Simulation summary

L12 PdPt$_3$
functional: EAM (force field)
cell volume: 59.63 Å³
number of atoms in the cell: 4

AuGaO$_2$ (P4mm, no. 99)
functional: PBE+D3(BJ)
unit-cell volume (Z = 1): 52.90 Å³

CuPt-type InGaAs$_2$
functional: MACE-MPA-0+D3(BJ) (machine-learned potential)
unit cell volume (hexagonal axes, 12 atoms): 310.3 Å³

BSi2As (I-42d)
functional: DFT-PBEsol
volume of the unit cell (Z = 4): 257.8 Å³
volume per atom: 16.11 Å³

Fe4Ti3Si (Im-3m)
functional: DFT-PBEsol
unit cell volume: 187.5 Å³
number of atoms in the cell: 16

Ni$_5$SnSi$_4$ (Cmc2$_1$, no. 36)
functional: DFT-r2SCAN
conventional cell volume: 526.8 Å³
number of formula units Z: 4

K3Bi2PuS6 (C2/m)
functional: r²SCAN+rVV10
volume of the conventional unit cell: 643.9 Å³
number of formula units Z: 2
volume per atom: 26.83 Å³

Rb3Co4O8 (P-4)
functional: r²SCAN+U
unit cell volume: 258.8 Å³
number of atoms in the cell: 15

ScAgS$_2$ (R3m, no. 160)
functional: PET-OMAD-S (machine-learned potential)
unit cell volume (hexagonal axes, Z = 3): 240.2 Å³

NbMo$_3$CN (Imm2, no. 44)
functional: DFT-r2SCAN
conventional cell volume: 148.9 Å³
number of formula units Z: 2

Li$_4$NiMn$_3$(PO$_4$)$_4$ (Pm, no. 6)
functional: r²SCAN+U
cell volume: 294.8 Å³
number of formula units Z: 1

PdCd$_8$Zn$_7$Sn$_{16}$Sb$_{32}$ (P$\bar{4}$, no. 81)
functional: r²SCAN+rVV10
unit cell volume: 2090 Å³
number of formula units Z: 1